At the r2SCAN with HSE06 band edges level, Tb on Na's site in NaLaGa4S8 (Fddd) (in the growth that favours it most) (remark: further charges may be stable) shows a midgap formation energy of 0.06 eV.

At the r2SCAN+rVV10 with HSE06 band edges level, a cadmium antisite on the magnesium site (CdMg) in monoclinic CdMgTe2 (Cm) (Wyckoff 2a (0.25, 0, 0.75), at the chemical potential limit that most favors the defect) shows a midgap formation energy of -0.01 eV.

According to r2SCAN with HSE06 band edges, arsenic-site carbon (CAs) in rhombohedral AsGaSZn (R3m) (optimal growth conditions for forming the defect) has a midgap formation energy of 1.26 eV.

At the r2SCAN with HSE06 band edges level, sulfur-site nitrogen (NS) in wurtz-stannite CdLi2S4Si (Wyckoff 2a (0, 0.69, 0.34), at the chemical potential limit that most favors the defect) (remark: further charges may be stable) shows a midgap formation energy of 2.37 eV.

According to r2SCAN with HSE06 band edges, gallium-site zinc (ZnGa) in rhombohedral F3Ga (optimal growth conditions for forming the defect) (remark: further charges may be stable) has a midgap formation energy of 0.44 eV.

According to r2SCAN with HSE06 band edges, a native strontium interstitial (Sr(i)) in scheelite O4SrW (optimal growth conditions for forming the defect) (remark: further charges may be stable) has a midgap formation energy of 2.76 eV.

According to r2SCAN+rVV10 with HSE06 band edges, a barium vacancy (VBa) in orthorhombic Ba2BiInS5 (Cmc21) (Wyckoff 4a (0, 0.13, 0.37), at the chemical potential limit that most favors the defect) (remark: further charges may be stable) has a midgap formation energy of 1.06 eV.

At the r2SCAN+rVV10 with HSE06 band edges level, a selenium vacancy (VSe) in triclinic OSe3Te (P1) (Wyckoff 1a (0.12, 0.56, 0.36), at the chemical potential limit that most favors the defect) (remark: further charges may be stable; From another starting structure this defect rearranged the whole cell, so a lower form exists, its energies are upper limits, and its levels may be wrong) shows a midgap formation energy of 0.39 eV.

According to r2SCAN with HSE06 band edges, interstitial H in Ba3V2O8 (R-3m) (in the growth that favours it most) (remark: further charges may be stable) has a midgap formation energy of 0.47 eV.

According to r2SCAN with HSE06 band edges, a phosphorus vacancy (VP) in monoclinic MnP4 (Cc) (Wyckoff 4a (0.29, 0.06, 0.52), at the chemical potential limit that most favors the defect) (remark: further charges may be stable) has a midgap formation energy of 2.64 eV.

At the r2SCAN+rVV10 with HSE06 band edges level, Te vacancy in Cd2TeSe (P-4m2) (in the growth that favours it most) (remark: further charges may be stable) shows a midgap formation energy of 1.41 eV.

According to r2SCAN+rVV10 with HSE06 band edges, S on Se's site in γ-InSe (R3m) (site 3a at 0 0 0.28, in the growth that favours it most) has a midgap formation energy of 0.08 eV.

According to r2SCAN+rVV10 with HSE06 band edges, a zinc vacancy (VZn) in tetragonal AgInTe4Zn2 (I-42m) (optimal growth conditions for forming the defect) has a midgap formation energy of 0.48 eV.

At the r2SCAN+rVV10 with HSE06 band edges level, N on Se's site in Sn2P2Se6 (P21/c) (site 4e at 0.29 0.7 0.96, in the growth that favours it most) (remark: further charges may be stable) shows a midgap formation energy of 1.73 eV.

According to r2SCAN+rVV10 with HSE06 band edges, S on O's site in PtO2 (P63mc) (site 2b at 1/3 2/3 0.39, in equilibrium with the phases into which the crystal would decompose) has a midgap formation energy of 3.42 eV.

According to r2SCAN+rVV10 with HSE06 band edges, tellurium-site bromine (BrTe) in monoclinic GeTe6Ti (C2/m) (most favourable growth environment for this defect, position 4i, (x, y, z) = (0.35, 0, 0.98)) (remark: further charges may be stable) has a midgap formation energy of 0.59 eV.